DFT results

With r2SCAN+rVV10, we obtain for RbNa$_{2}$Hg$_{2}$Br$_{7}$ in Imm2 a heat of formation of -1.2 eV atom⁻¹.

Calculations on SnSi$_{4}$C in Imm2 with HSE06 yield a density of states within about 0.2 eV of the Fermi energy of 0.047 states/eV per atom, a G$_{VRH}$ of 67.36 GPa, a Hill-averaged Young's modulus of 166.8 GPa, a ν$_{H}$ of 0.238, an empirical Vickers hardness estimate of 10.17 GPa and a polycrystalline P-wave velocity of 7.327 km s⁻¹.

Calculations on antifluorite dicopper telluride with r2SCAN+D4 yield a volume of 19 Å³ per atom.

With HSE06, we obtain for Sr6AuN in C2/m, No. 12 a lowest zone-center optical phonon frequency (negative if imaginary) of 48.59 cm^-1.

With r²SCAN, we obtain for Sr$_{2}$CaRhO$_{6}$ in P2$_{1}$/c (temperature: 300 K) a frequency ω at which the normalized cumulative κ$_{L}$ of 100 nm grains reaches 50% of 65 cm^-1 and a frequency ω at which the normalized cumulative κ$_{L}$ of 100 nm grains reaches 90% of 227 cm^-1.

With r2SCAN+U+rVV10, we obtain for TlMn$_{2}$InBr$_{8}$ in C2/m a main component V$_{zz}$ of the EFG tensor at Tl of -9.45 ×10²¹ V/m², an electric field gradient asymmetry η at the thallium nucleus of 0.27, a main component V$_{zz}$ of the EFG tensor at Mn of -4.85 ×10²¹ V/m², an electric field gradient asymmetry η at the manganese nucleus of 0.08, a size of the Mn NMR quadrupolar coupling C$_{Q}$ of 38.7 MHz and a highest Mn NQR frequency of 11.6 MHz.

Calculations on CaMgCuGe$_{2}$ in I$\bar{4}$m2 with r²SCAN yield a 3d-projected local density of states at the Fermi level per eV per calcium atom of 0.15, a 3d-projected local density of states at the Fermi level per eV per copper atom of 0.092, a 4s-projected local density of states at the Fermi level per eV per germanium atom of 0.019 and a 4p-projected local density of states at the Fermi level per eV per germanium atom of 0.32.

Calculations on the $\mathrm{Vac_{Cu}}$ defect in CuZn$_{2}$AlS$_{4}$ in I$\bar{4}$2m with r2SCAN with HSE06 band edges yield a trap level E$_{t}$ − E$_{v}$ (0/-) of 0.18 eV and a trap depth E$_{c}$ − E$_{t}$ (0/-) of 2.90 eV.

With r2SCAN + spin-orbit coupling, we obtain for Fe$_{6}$Ga in R$\bar{3}$m a total spin magnetisation (μ₀M_spin) of 2.12 T.

With r2SCAN+rVV10, we obtain for Si$_{0.7}$Ca$_{0.24}$Ba$_{0.06}$O$_{0.406}$N$_{0.863}$ glass (remark: a learned potential made the glass) a density d of 3.17 g/cm3.

With r²SCAN, we obtain for Ni3Ge2 in R-3m an ε$_{2}$^inter(3 eV) of 9.8 and an ε$_{2}$^inter(5 eV) of 9.9.

Calculations on the (110) facet of Ba$_{3}$TiS$_{5}$ in I4/mcm (outermost layer a half layer of Ba$_{2}$S$_{2}$, subsurface Ba) with r2SCAN+rVV10 yield a mean in-plane tensile surface stress of -0.1 N/m.

Calculations on cuprite (red copper oxide) with r2SCAN + spin-orbit coupling (remark: The undoped crystal's own electrons and holes change the coefficient by 10 μV/K or more up to 10¹⁸ per cm³ at 600 K and up to 10¹⁹ at 900 K, and the second set's often at heavier doping and lower temperature too. Those values, of which some even have their sign reversed, hang on the gap, and on giving electrons and holes the same relaxation time. r2SCAN usually makes a gap too narrow. HSE06 gives these bands a gap of 1.92 eV) yield a Seebeck coefficient at zero doping and 600 K with 1/τ(E) ∝ DOS(E) of -429 μV K⁻¹ and a Seebeck coefficient at zero doping and 900 K with 1/τ(E) ∝ DOS(E) of -392 μV K⁻¹.

Calculations on the (001) facet of scottyite (BaCu$_{2}$Si$_{2}$O$_{7}$) (outermost layer 2 O, subsurface BaO$_{2}$ (out of BaSi$_{2}$O$_{2}$), O, 2 Si (out of BaSi$_{2}$O$_{2}$) and 2 Cu, from the bulk band edges) with r²SCAN yield a surface EA of 5.0 eV.

Calculations on Sr3Ga4Ge4 in C2/m with r²SCAN yield a compression modulus of 52 GPa.

Calculations on Sc3O in P6322 with r²SCAN yield a volume of 18 Å³ per atom.

With LDA, we obtain for La$_{2}$Y$_{2}$Ge$_{2}$O in I4/mmm (remark: doubtful: the average over energy may be far from the value at the Fermi level itself, and can even change the other way) a density of states within about 0.2 eV of the Fermi energy of 0.966 states/eV per atom.

Calculations on silver selenogallate (AgGaSe$_{2}$) in P$\bar{4}$m2 with r2SCAN+rVV10 yield a ∂E$_{g}$/∂p of 49.0 meV/GPa, a calculated volume deformation potential of the band gap a$_{V}$ of -2.98 eV, a calculated logarithmic volume derivative of the minimum direct bandgap of -2.98 eV and a B of 60.9 GPa. In the lab, AgGaSe2 (chalcopyrite, I-42d) shows a pressure slope of the gap of 53 meV/GPa (300 K) and a bulk modulus of 54.8 GPa.

Calculations on Sr$_{2}$Au$_{3}$Ga$_{2}$ in Cmcm with r²SCAN yield a mean Bader atomic volume of strontium of 18.7 Å³, a mean Bader atomic volume of gold of 29.6 Å³ and a mean Bader atomic volume of gallium of 18.3 Å³.

With r²SCAN, we obtain for ordered Hg$_{0.5}$Zn$_{0.5}$F$_{3}$ in P$\bar{1}$ a main component V$_{zz}$ of the EFG tensor at Zn of -7.81 ×10²¹ V/m², an electric field gradient asymmetry η at the zinc nucleus of 0.21, a size of the Zn NMR quadrupolar coupling C$_{Q}$ of 23.0 MHz and a highest Zn NQR frequency of 6.85 MHz.

With r²SCAN, we obtain for Tb3Mn3Ga2Si in P-62m a Bader partial charge averaged over Tb sites of 1.42 e, a Bader partial charge averaged over Mn sites of 0.11 e, a Bader partial charge averaged over Ga sites of -1.54 e and a Bader partial charge averaged over Si sites of -1.52 e.

With WC, we obtain for Sr2RuPt3Si4 in P-4m2 a volume of 18 Å³ per atom.

Calculations on Bi$_{2}$Te$_{2}$S in R3m (temperature: 300 K) with r2SCAN+rVV10 yield a median phonon group velocity (heat-carrying modes, κ$_{max}$ direction) of 1.1 km s⁻¹ and a median relaxation time of heat-carrying phonons along the highest-κ direction of 11 ps.

Calculations on the $\mathrm{Ti_{La}}$ defect in orthorhombic La$_{2}$TiO$_{5}$ (Wyckoff 4c, x = 0.1, y = 0.25, z = 0.22, in the chemical potential limit that most favors the defect) with r2SCAN with HSE06 band edges yield a formation energy in the 0 charge state with the Fermi level at the valence band maximum of 2.14 eV and a formation energy in the -1 charge state with the Fermi level at the valence band maximum of 6.66 eV.

With PBEsol, we obtain for VCo$_{3}$Ga$_{4}$ in P4/mmm a lowest zone-center optical phonon frequency (negative if imaginary) of 93.30 cm^-1.

With r2SCAN+rVV10, we obtain for KIrP in P4/nmm an unscreened plasma frequency of 3.07 eV, a r.m.s. Fermi speed of 4.55 ×10⁵ m/s, a ρλ of 24.8 ×10⁻¹⁶ Ω m², a minimum plasma frequency of 0.89 eV, a largest principal plasma frequency of 3.71 eV and a resistivity × MFP along the best axis of 17.1 ×10⁻¹⁶ Ω m².

With r²SCAN, we obtain for ScIn$_{2}$AlN$_{4}$ in Amm2 (remark: without LO-TO splitting) a maximum zone-center phonon frequency (no LO-TO splitting) of 656 cm^-1.

Calculations on La$_{6}$(B$_{3}$O$_{9}$)(BO$_{3}$)$_{3}$ in Pm (temperature: 300) with r²SCAN yield a κ$_{L}$,c(300 K) from DFT (r2SCAN) + phonon BTE of 1.83 W m-1 K-1.

With r²SCAN, we obtain for silicon monoselenide (SiSe) in Cmc2$_{1}$ (remark: signs depend on the cell's orientation) a second harmonic generation (SHG) coefficient d$_{33}$ of -1350 pm/V, a second harmonic generation (SHG) coefficient d$_{31}$ of -41.8 pm/V and a second harmonic generation (SHG) coefficient d$_{32}$ of -10.6 pm/V.

Calculations on Cr on Zn's site in Zn3Se2S in Cc (site 4a at 0.02 0.42 0.01) with HSE06 yield a trap level E$_{t}$ − E$_{v}$ (+/0) of 0.56 eV, a trap depth E$_{c}$ − E$_{t}$ (+/0) of 2.11 eV, a trap level E$_{t}$ − E$_{v}$ (0/-) of 2.29 eV and a trap depth E$_{c}$ − E$_{t}$ (0/-) of 0.39 eV.

With HSE06 + spin-orbit coupling, we obtain for holes in Rb$_{2}$P$_{3}$ in Fmmm a S (300 K, doping 1e+18 cm⁻³) of 467 μV K⁻¹, a S (300 K, doping 1e+19 cm⁻³) of 273 μV K⁻¹, a S (300 K, doping 1e+20 cm⁻³) of 108 μV K⁻¹ and a S (300 K, doping 1e+21 cm⁻³) of 29 μV K⁻¹.

With MACE-MPA-0 (machine-learned potential), we obtain for CrRu$_{5}$ in Amm2 a compression modulus of 321 GPa.